Calculated properties

- RbInCl2F2 in P4/mmm: r²SCAN+rVV10 shifted to the HSE06 gap lowest photon energy with direct absorption coefficient α_dir ≥ 1 μm⁻¹ 5.44 eV, calculated E_onset − Eg 0.55 eV, lowest photon energy with direct absorption coefficient α_dir ≥ 10 μm⁻¹ 6.18 eV, optical absorption coefficient for vertical transitions at a wavelength of 589 nm 0.00 per μm, ideal solar cell efficiency for a 0.5 μm thick absorber with direct absorption only 0.0 %
- AgGaSeS in I212121: r2SCAN meta-GGA frequency of the strongest IR mode 339 cm^-1, highest infrared intensity among the vibrational modes 200 km/mol, total intensity of the IR-active modes 926 km/mol, max. polar LO freq. 365 cm^-1
- BaCaPBr in R3m: r²SCAN+rVV10 Ba-site Vzz 0.55 ×10²¹ V/m², Ba quadrupolar asymmetry parameter ηQ 0.00, absolute value of the nuclear quadrupole coupling constant of barium 3.12 MHz, highest ν_NQR(Ba) 1.56 MHz, Ca-site Vzz 2.33 ×10²¹ V/m², Ca quadrupolar asymmetry parameter ηQ 0.00
- ZrTi3 in Cmcm: r²SCAN+SOC average DOS within approximately ±0.2 eV of the Fermi level 1.029 states/eV per atom
- Mg2TaPt3Sb3 in Cc: r²SCAN + SOC VB spin splitting 58 meV, linear spin-splitting coefficient for holes 1.1 eV Å, conduction-band spin splitting Δc 18 meV, spin-splitting parameter α of the conduction band 0.64 eV Å
- C4H2Cl2N2 in P21/c: r²SCAN+rVV10 slope of Eg versus pressure -124 meV/GPa, calculated volume deformation potential of the band gap aV 1.46 eV, calculated logarithmic volume derivative of the minimum direct bandgap 1.39 eV, bulk modulus (K) 11.8 GPa
- Ba3Pt4Zn2In2 in P-3m1: r2SCAN meta-GGA plasma frequency 3.50 eV, Fermi-surface rms average of vF 5.98 ×10⁵ m/s, ρ0 × λ 25.5 ×10⁻¹⁶ Ω m², smallest principal plasma frequency 2.55 eV, ħω_p (max) 3.89 eV, resistivity scaling figure of merit ρλ for the best axis 20.8 ×10⁻¹⁶ Ω m²
- NaAgGeBr4 in Imma: r²SCAN+rVV10 calculated Eg^dir 2.71 eV
- Ba3SrPt8 in R3m: r2SCAN meta-GGA (remark: metallic, and in good metals electrons carry most of the heat) B/G 2.63, P-wave velocity VP 3.63 km/s, shear wave velocity 1.82 km/s, average sound speed v_avg 2.05 km/s, Debye temperature 221 K, minimal lattice thermal conductivity (k_min) 0.53 W/m-K
- Ti5In2Sb in I4/mmm: r2SCAN meta-GGA abs. cross section per particle volume (small sphere in water, 400–700 nm) 16 μm²/μm³, abs. cross section per particle volume (small sphere in water, 700–1350 nm) 4.9 μm²/μm³
- fergusonite LaNbO4 in C2/c: r2SCAN meta-GGA frequency of the strongest IR mode 596 cm^-1, highest infrared intensity among the vibrational modes 1719 km/mol, total intensity of the IR-active modes 6780 km/mol, max. polar LO freq. 827 cm^-1
- CaTi(PO4)2 in C2/c: r²SCAN shifted to the HSE06 gap lowest photon energy with direct absorption coefficient α_dir ≥ 1 μm⁻¹ 4.43 eV, calculated E_onset − Eg 0.03 eV, lowest photon energy with direct absorption coefficient α_dir ≥ 10 μm⁻¹ 4.83 eV, optical absorption coefficient for vertical transitions at a wavelength of 589 nm 0.00 per μm, ideal solar cell efficiency for a 0.5 μm thick absorber with direct absorption only 0.0 %
- AlP0.4375As0.5625/Ga0.5Al0.5As heterojunction on a (001) GaAs substrate: HSE06 + SOC conduction band discontinuity ΔEc (positive if higher in the second layer) 0.485 eV, valence band discontinuity ΔEv (positive if higher in the first layer) -0.443 eV, calculated Eg(first layer) 1.91 eV, calculated Eg(second layer) 1.96 eV
- SrAg6Zn6 in Immm: r2SCAN meta-GGA orbital-resolved DOS at EF for Sr 4d (eV⁻¹ per Sr atom) 0.69, orbital-resolved DOS at EF for Ag 4d (eV⁻¹ per Ag atom) 0.041, orbital-resolved DOS at EF for Zn 3d (eV⁻¹ per Zn atom) 0.007
- Sc3Au3Sb4 in I-43d: r2SCAN meta-GGA mean atoms-in-molecules (AIM) charge on Sc 1.64 e, mean atoms-in-molecules (AIM) charge on Au -1.27 e, mean atoms-in-molecules (AIM) charge on Sb -0.28 e
- γ-bismuth triborate in P21/c, lead substitutional on bismuth: r²SCAN with HSE06 band edges transition level ε(1+/0) measured from the VBM 0.74 eV, transition level ε(1+/0) measured down from the CBM 4.19 eV, transition level ε(0/1-) measured from the VBM 1.13 eV, transition level ε(0/1-) measured down from the CBM 3.81 eV
- KFeP in P4/nmm: r²SCAN+rVV10 shear modulus of elasticity 25 GPa, Young's modulus E 60 GPa
- potassium aurate in Cmcm: HSE06 hybrid DFT calculated energy band gap 3.18 eV
- Ba3SSe2 in Immm, +3% shear strain between [001] and [100]: HSE06 hybrid DFT calculated minimum direct energy gap 3.098 eV, reciprocal of the direction-averaged inverse hole effective mass 0.525 m0, energy difference ΔE with respect to the unstrained lattice 3.624 meV/atom, shear stress σs 1.099 GPa
- SrIr2Sb2 in P4/nmm: r2SCAN meta-GGA density 10.7 g/cc
- Ca2Au3Ga4Sn in P-4m2: r2SCAN meta-GGA atomic volume 20.9 A^3/atom
- Cu4SiGeSe6 in Cm: DFT (PBEsol) shear modulus (VRH average) 28.20 GPa, Hill-averaged Young's modulus 74.88 GPa, highest Γ-point phonon frequency of the simulation cell 401.9 cm^-1, alloy formation enthalpy from the Imm2 parent compounds Cu2GeSe3 and Cu2SiSe3 -1.304 meV/atom, ν_VRH 0.328, polycrystalline longitudinal sound velocity 4.461 km/s
- La2IrGe3 in Fmmm: r2SCAN meta-GGA resistivity–mean free path product along the worst axis 58.3 ×10⁻¹⁶ Ω m²
- Na4MgGe2Se6 in C2: r2SCAN meta-GGA atomic volume 24.3 A^3/atom